{"compound": "SrNi9Zn4", "space_group": "I4/mcm", "method": "r2SCAN", "states at the Fermi level per eV per atom of its element (Sr 4d)": 0.24, "states at the Fermi level per eV per atom of its element (Ni 3d)": 0.95, "states at the Fermi level per eV per atom of its element (Zn 3d)": 0.013}
{"compound": "orthorhombic Rh5Sn", "space_group": "#65", "method": "r2SCAN", "states at the Fermi level per eV per atom of its element (Rh 4d)": 1.27, "states at the Fermi level per eV per atom of its element (Sn 5s)": 0.044, "states at the Fermi level per eV per atom of its element (Sn 5p)": 0.13}
{"compound": "spinel ZnSc2Te4", "method": "r2SCAN+rVV10", "states at the Fermi level per eV per atom of its element (Zn 3d)": 0.001, "states at the Fermi level per eV per atom of its element (Sc 3d)": 0.023, "states at the Fermi level per eV per atom of its element (Te 5s)": 0.00, "states at the Fermi level per eV per atom of its element (Te 5p)": 0.041}
{"compound": "CaIrP", "space_group": "I41md", "method": "r2SCAN", "states at the Fermi level per eV per atom of its element (Ca 3d)": 0.22, "states at the Fermi level per eV per atom of its element (Ir 5d)": 0.59, "states at the Fermi level per eV per atom of its element (P 3p)": 0.41}
{"compound": "orthorhombic Ba2HoCu4O8", "space_group": "#65", "method": "r2SCAN", "states at the Fermi level per eV per atom of its element (Ba 5d)": 0.012, "states at the Fermi level per eV per atom of its element (Ho 5d)": 0.005, "states at the Fermi level per eV per atom of its element (Cu 3d)": 0.25, "states at the Fermi level per eV per atom of its element (O 2p)": 0.13}
{"compound": "orthorhombic LaMg2Ru", "space_group": "#62", "method": "r2SCAN", "states at the Fermi level per eV per atom of its element (La 5d)": 0.51, "states at the Fermi level per eV per atom of its element (La 4f)": 0.062, "states at the Fermi level per eV per atom of its element (Ru 4d)": 0.42}
{"compound": "Hf2FePt", "space_group": "P4/mmm", "method": "r2SCAN", "states at the Fermi level per eV per atom of its element (Hf 5d)": 0.57, "states at the Fermi level per eV per atom of its element (Fe 3d)": 0.43, "states at the Fermi level per eV per atom of its element (Pt 5d)": 0.25}
{"compound": "tetragonal Pd5TlP", "space_group": "#123", "method": "r2SCAN", "states at the Fermi level per eV per atom of its element (Pd 4d)": 0.10, "states at the Fermi level per eV per atom of its element (Tl 6s)": 0.043, "states at the Fermi level per eV per atom of its element (Tl 6p)": 0.15, "states at the Fermi level per eV per atom of its element (P 3p)": 0.18}
{"compound": "orthorhombic Ca6Au5As", "space_group": "#71", "method": "r2SCAN", "states at the Fermi level per eV per atom of its element (Ca 3d)": 0.39, "states at the Fermi level per eV per atom of its element (Au 5d)": 0.032, "states at the Fermi level per eV per atom of its element (As 4s)": 0.016, "states at the Fermi level per eV per atom of its element (As 4p)": 0.13}
{"compound": "Ca3Pd2Au", "space_group": "P4/mmm", "method": "r2SCAN", "states at the Fermi level per eV per atom of its element (Ca 3d)": 0.30, "states at the Fermi level per eV per atom of its element (Pd 4d)": 0.079, "states at the Fermi level per eV per atom of its element (Au 5d)": 0.036}
{"compound": "tetragonal Ag2Au6Zn", "space_group": "#136", "method": "r2SCAN", "states at the Fermi level per eV per atom of its element (Ag 4d)": 0.053, "states at the Fermi level per eV per atom of its element (Au 5d)": 0.081, "states at the Fermi level per eV per atom of its element (Zn 3d)": 0.004}
{"compound": "Ba6NiAu2", "space_group": "Pnnm", "method": "r2SCAN", "states at the Fermi level per eV per atom of its element (Ba 5d)": 0.60, "states at the Fermi level per eV per atom of its element (Ni 3d)": 0.11, "states at the Fermi level per eV per atom of its element (Au 5d)": 0.015}
{"compound": "BaPt3GaSi", "space_group": "Cmcm", "method": "r2SCAN", "states at the Fermi level per eV per atom of its element (Ba 5d)": 0.26, "states at the Fermi level per eV per atom of its element (Pt 5d)": 0.15, "states at the Fermi level per eV per atom of its element (Ga 4s)": 0.048, "states at the Fermi level per eV per atom of its element (Ga 4p)": 0.33, "states at the Fermi level per eV per atom of its element (Si 3p)": 0.31}
{"compound": "Nb4SnGeB2", "space_group": "P-6m2", "method": "r2SCAN", "states at the Fermi level per eV per atom of its element (Nb 4d)": 0.83, "states at the Fermi level per eV per atom of its element (Sn 5s)": 0.014, "states at the Fermi level per eV per atom of its element (Sn 5p)": 0.23, "states at the Fermi level per eV per atom of its element (Ge 4s)": 0.006, "states at the Fermi level per eV per atom of its element (Ge 4p)": 0.39, "states at the Fermi level per eV per atom of its element (B 2p)": 0.076}
{"compound": "monoclinic Cu5Au7", "space_group": "#12", "method": "r2SCAN", "states at the Fermi level per eV per atom of its element (Cu 3d)": 0.095, "states at the Fermi level per eV per atom of its element (Au 5d)": 0.079}
{"compound": "rhombohedral PdRhSe3", "space_group": "#148", "method": "r2SCAN", "states at the Fermi level per eV per atom of its element (Pd 4d)": 0.66, "states at the Fermi level per eV per atom of its element (Rh 4d)": 0.65, "states at the Fermi level per eV per atom of its element (Se 4p)": 0.50}